1L-MoSSe (S side down) in contact with Mo(110) by r2SCAN+rVV10 => work of adhesion W_adh for rigid separation 1.99 J/m², interlayer distance 2.21 angstrom, contact work function 4.67 eV, vacuum level with the sheet relative to that without it -0.425 eV